Computed values

- K2CaYbBi2 (P-4m2): r2SCAN+rVV10 energy above hull 7 meV/atom, cohesive energy 2.72 eV/atom, density 4.95 g/cm³, formation energy with spin-orbit coupling -0.797 eV/atom
- CuC4N10H10Br2 (P-1, no. 2): r2SCAN+rVV10 energy above hull 252 meV/atom, cohesive energy 4.11 eV/atom, density 2.47 g/cm³
- calcium indium bismuth nitride (Ca2InBiN) (P4/mmm, no. 123), V_{N} (q = 0) defect, 30-atom cell: DFT-r2SCAN mean outward shift of the defect site's first shell of neighbours 0.059 Å, largest shift of a host atom 0.220 Å
- CdTeMoO6 (P-421m), +3% uniaxial strain along [110], other dimensions held: rVV10 energy relative to the unstrained cell 5.108 meV/atom, uniaxial stress, positive in tension 3.627 GPa
- CsCl-type AgLi: r2SCAN + SOC (remark: The undoped crystal's own electrons and holes change the coefficient by 10 μV/K or more up to 10²⁰ per cm³ at 300 K, up to 10²¹ at 600 K and up to 10²¹ at 900 K, and the second set's often at heavier doping and lower temperature too. Those values, of which some even have their sign reversed, hang on the overlap, and on giving electrons and holes the same relaxation time. r2SCAN can close a real gap. HSE06 gives these bands no gap) undoped conductivity over relaxation time (300 K) 1200 ×10¹⁸ per Ω m s, undoped conductivity over relaxation time (600 K) 1200 ×10¹⁸ per Ω m s, undoped conductivity over relaxation time (900 K) 1200 ×10¹⁸ per Ω m s
- Y4MgRuCu2 intermetallic (R-3m, no. 166): DFT-r2SCAN interband ε2 (3 eV) 9.9, interband ε2 (5 eV) 7.5
- potassium sodium copper chloride (K2NaCu2Cl6) (C2/m, no. 12): r2SCAN+U+rVV10 net moment 0.09 μB/atom
- tantalum vanadium selenide (Ta3VSe8) (R-3m, no. 166): r2SCAN+rVV10 states at the Fermi level per eV per atom of its element (Ta 5d) 0.63, states at the Fermi level per eV per atom of its element (V 3d) 0.89, states at the Fermi level per eV per atom of its element (Se 4p) 0.15
- Sr6SnO8 (Fm-3m), at 600 K: DFT-r2SCAN median free path (heat carriers) 23 nm, median speed (heat carriers) 3.1 km/s, median lifetime (heat carriers) 6.3 ps
- In4As2PSb (I-4), -1% biaxial strain in the (001) plane: r2SCAN+D4 volume 28.8 Å³/atom
- strontium hafnium sulfide (Sr2HfS4) (Pbam, no. 55), (1 1 1) facet, 2 S termination above Sr, from the bulk band edges: r2SCAN+rVV10 surface electron affinity 2.65 eV
- La2O4 (P-1, no. 2): r2SCAN+rVV10 density 5.27 g/cm³, energy above competing phases 114 meV/atom, cohesive energy 6.39 eV/atom
- BiSb2 (Cm): DFT-HSE06 calculated band gap with spin-orbit coupling 0.00 eV
- C16H16CuN2S4 (P21/c, no. 14): DFT-HSE06 calculated band gap 2.01 eV
- ruthenium phosphide (RuP4) (P212121, no. 19), temperature: 300: Boltzmann equation in PET-MAD, on a structure that the potential relaxed and DFT didn't mean lattice thermal conductivity at 300 K by the Boltzmann equation in a learned potential 15.88 W/(m K), mean lattice thermal conductivity with one isotope of each element at 300 K by the Boltzmann equation in a learned potential 16.36 W/(m K), mean width of the phonons, as a share of their frequency, at 300 K by the Boltzmann equation in a learned potential 0.52 %, share of the lattice thermal conductivity that is tunnelling between modes at 300 K by the Boltzmann equation in a learned potential 3.78 %, share of the heat-carrying phonons' scattering that is by four-phonon collisions at 300 K by the Boltzmann equation in a learned potential 3.2 %, free path beyond which half of the heat is carried at 300 K by the Boltzmann equation in a learned potential 95.2 nm
- Mg4Au3As (R-3m): DFT-r2SCAN plasma frequency 6.19 eV, rms Fermi velocity 9.72 ×10⁵ m/s, resistivity times mean free path 12.9 ×10⁻¹⁶ Ω m², lowest plasma frequency 6.10 eV, highest plasma frequency 6.24 eV, resistivity times mean free path along best axis 12.7 ×10⁻¹⁶ Ω m²